Calculated properties

Na3CePr2S6 (space group C2/m) was studied in r2SCAN+rVV10 shifted to the HSE06 gap, where its n∞ equals 2.09, its clamped-ion dielectric permittivity ε(∞) equals 4.36, its index of refraction n for 589 nm light equals 2.15, its long-wavelength birefringence equals 0.106, its birefringence Δn at 589 nm equals 0.123 and its direct-transition absorption onset at α = 1 × 10⁴ cm⁻¹ equals 2.96 eV.
C10H18MgN12O6 (space group P-1, #2) was studied in r2SCAN+rVV10 shifted to the HSE06 gap, where its n∞ equals 1.75, its clamped-ion dielectric permittivity ε(∞) equals 3.07, its index of refraction n for 589 nm light equals 1.80, its long-wavelength birefringence equals 0.465, its birefringence Δn at 589 nm equals 0.538 and its reciprocal dispersive power equals 20.
Within r2SCAN+U shifted to the HSE06 gap, CdCr2SnO6 (space group R3, #146) is found to have a n∞ of 2.13, a clamped-ion dielectric permittivity ε(∞) of 4.52, an index of refraction n for 589 nm light of 2.19, a long-wavelength birefringence of 0.035, a birefringence Δn at 589 nm of 0.036 and a reciprocal dispersive power of 26.
fresnoite-type Ba2TiGe2O8 (space group P4bm, #100) was studied in r2SCAN shifted to the HSE06 gap, where its n∞ equals 1.79, its clamped-ion dielectric permittivity ε(∞) equals 3.22, its index of refraction n for 589 nm light equals 1.82, its long-wavelength birefringence equals 0.071, its birefringence Δn at 589 nm equals 0.073 and its reciprocal dispersive power equals 43.
C20H14BN (space group P21, #4) was studied in r2SCAN+rVV10 shifted to the HSE06 gap, where its n∞ equals 2.04, its clamped-ion dielectric permittivity ε(∞) equals 4.16, its index of refraction n for 589 nm light equals 2.21, its long-wavelength birefringence equals 0.795, its birefringence Δn at 589 nm equals 1.033 and its reciprocal dispersive power equals 6.5.
Within r2SCAN shifted to the HSE06 gap + spin-orbit coupling, BiInGeO5 (space group C2/c, #15) is found to have a n∞ of 2.13, a clamped-ion dielectric permittivity ε(∞) of 4.54, an index of refraction n for 589 nm light of 2.21, a long-wavelength birefringence of 0.049, a birefringence Δn at 589 nm of 0.047 and a reciprocal dispersive power of 18.
Within r2SCAN+rVV10 shifted to the HSE06 gap, K4H2S (space group I41/amd, #141) is found to have a n∞ of 1.67, a clamped-ion dielectric permittivity ε(∞) of 2.79, an index of refraction n for 589 nm light of 1.73, a long-wavelength birefringence of 0.033, a birefringence Δn at 589 nm of 0.043 and a reciprocal dispersive power of 17.
Ba3Lu2O5S (space group P4/mmm) was studied in r2SCAN shifted to the HSE06 gap, where its n∞ equals 2.05, its clamped-ion dielectric permittivity ε(∞) equals 4.19, its index of refraction n for 589 nm light equals 2.10, its long-wavelength birefringence equals 0.036, its birefringence Δn at 589 nm equals 0.043 and its reciprocal dispersive power equals 27.
Within r2SCAN+rVV10 shifted to the HSE06 gap, RbAl(NH2)4 (space group P4/n) is found to have a n∞ of 1.64, a clamped-ion dielectric permittivity ε(∞) of 2.70, an index of refraction n for 589 nm light of 1.66, a long-wavelength birefringence of 0.022, a birefringence Δn at 589 nm of 0.026 and a reciprocal dispersive power of 48.
Within r2SCAN+rVV10 shifted to the HSE06 gap, LiAg2BrCl2 (space group Cmc21, #36) is found to have a n∞ of 1.88, a clamped-ion dielectric permittivity ε(∞) of 3.53, an index of refraction n for 589 nm light of 1.93, a long-wavelength birefringence of 0.061, a birefringence Δn at 589 nm of 0.071 and a reciprocal dispersive power of 25.
CaIr2P2 (space group P3221, #154) was studied in r2SCAN shifted to the HSE06 gap, where its n∞ equals 5.05, its clamped-ion dielectric permittivity ε(∞) equals 25.5, its index of refraction n for 589 nm light equals 4.00, its long-wavelength birefringence equals 0.467, its birefringence Δn at 589 nm equals 0.539 and its direct-transition absorption onset at α = 1 × 10⁴ cm⁻¹ equals 0.72 eV.
C20H10La2O18 (space group P-1, #2) was studied in r2SCAN+rVV10 shifted to the HSE06 gap, where its n∞ equals 1.77, its clamped-ion dielectric permittivity ε(∞) equals 3.15, its index of refraction n for 589 nm light equals 1.82, its long-wavelength birefringence equals 0.262, its birefringence Δn at 589 nm equals 0.300 and its reciprocal dispersive power equals 22.